Simulation summary

[GGA-PBE] trigonal Sn3SiGe4 (P3m1): cell volume = 222.6 Å³, number of formula units Z = 1
[r²SCAN] orthorhombic intermetallic YFe3Co2 (Cmmm): cell volume = 172.9 Å³, number of atoms in the cell = 12, volume per atom = 14.41 Å³
[r2SCAN+U] MnO (P321): cell volume = 78.96 Å³, number of formula units Z = 3
[MACE-MPA-0 (machine-learned potential)] cubic Rb3SeO4H (P-43m): cell volume = 202.5 Å³, number of atoms in the cell = 9